First-principles data

Hg3S2Se (space group P3m1, #156) by r²SCAN → unit cell volume (Z = 1) 163.1 Å³